Computed values

Task: estimate the r2SCAN+rVV10 result for AgInS2(103)/AgGaSe2(103), lattice match 4.
Answer: ideal work of adhesion 1.37 J/m^2, shortest interfacial contact distance 2.29 Å and interfacial dipole shift 0.48 eV

Task: estimate the r²SCAN result for monoclinic Cu7Pt5 [P2].
Answer: mean Bader atomic volume of platinum 16.8 Å3 and mean Bader atomic volume of copper 10.7 Å3